When C8H6F8N4O8 (P2_1/c, no. 14) is calculated with r2SCAN+rVV10 shifted to the HSE06 gap, the energy at which direct absorption first reaches 1 per micrometre is 6.13 eV, the computed absorption edge offset above Eg is 0.40 eV, the energy at which direct absorption first reaches 10 per micrometre is 6.19 eV, the absorption coefficient at 589 nm from direct transitions is 0.00 per μm and the ideal PCE at 0.5 μm absorber thickness (direct transitions only) is 0.0 %. We ran r2SCAN on La2NSeF (C2/m, no. 12) (temp. 300 K) and found that its cubic-to-harmonic force ratio in percent at classical thermal displacements is 15, its percentage share of four-phonon interactions in the scattering of heat-conducting phonons is 11 and its percentage contribution of tunneling to thermal conductivity is 5.